Simulation summary

| Compound | Symmetry | System | Functional | Remark | Result |
|---|---|---|---|---|---|
| PuPbNa$_{2}$F$_{8}$ | #47 | - | r2SCAN | - | Pu spin moment magnitude (with SOC) 3.40 Bohr magnetons; total spin magnetic moment with spin-orbit coupling 3.85 μB per formula unit |
| IrLa$_{6}$Te$_{5}$ | #12 | - | r2SCAN+rVV10 | - | net magnetic moment μ 0.11 μB/atom |
| vacancy-ordered double perovskite SnCs$_{2}$Br$_{6}$ | - | - | HSE06 | - | calculated E$_{g}$ (direct) 2.515 eV |
| CdDyCsSe$_{3}$ | #63 | - | r2SCAN+rVV10 | - | centre of gravity of the occupied Se 4p states with respect to the top of the valence band -1.66 eV |
| CrLi$_{4}$GeO$_{6}$ | #5 | - | r2SCAN+U | - | Ge quadrupolar coupling constant C$_{Q}$ (absolute value) 20.6 MHz; maximum germanium nuclear quadrupole resonance (NQR) frequency 3.43 MHz |
| CrCu$_{2}$KCl$_{8}$ | #2 | - | r2SCAN+U+rVV10 shifted to the HSE06 gap | - | static index of refraction (electronic only) 1.85; optical dielectric constant 3.44; n at 589 nm 1.92; optical anisotropy Δn in the long-wavelength limit 0.177; birefringence Δn at 589 nm 0.229; photon energy at which the direct absorption coefficient reaches 1 μm⁻¹ 2.86 eV |
| (101) Pt$_{2}$CaGe$_{2}$ surface | #129 | terminated by PtGe over PtGe and PtGe and, on the other side, terminated by 2 Ca over PtGe | r2SCAN | - | γ$_{avg}$ 0.98 J m-2; average isotropic surface stress (positive = tensile) 1.1 N/m |
| RbBS3 | P21/c | - | r2SCAN | - | modulus of rigidity 11 GPa; modulus of elasticity 27 GPa |
| PdSr$_{6}$Sb$_{2}$ | #189 | - | r2SCAN+rVV10 | - | palladium 4d occupation number per atom 9.7; Pd 4d-band center vs. E$_{F}$ (occupied states) -2.66 eV; antimony 5s occupation number per atom 1.8; Sb 5s-band center vs. E$_{F}$ (occupied states) -9.30 eV; antimony 5p occupation number per atom 5.0; Sb 5p-band center vs. E$_{F}$ (occupied states) -2.48 eV |
| tetragonal Nb$_{3}$B$_{2}$(100)/cubic Ca$_{3}$SnO(110) junction | - | - | r2SCAN+rVV10 | this method failed a lab check: work of separation | work of interfacial separation 1.81 J m-2 |
| Sn$_{2}$YLa$_{2}$ | #127 | - | r2SCAN | - | average Bader volume of La 27.1 Å³; average Bader volume of Y 27.2 Å³; average Bader volume of Sn 39.5 Å³ |
| Hf$_{3}$MgS$_{6}$ | #12 | start: r²SCAN | G0W0@r2SCAN | - | inelastic lifetime τ of 2 eV electrons in the G0W0 approximation 1.9 fs; electron inelastic mean free path λ at 2 eV in the G0W0 approximation 1.1 nm; electron inelastic mean free path λ at 5 eV in the G0W0 approximation 0.6 nm |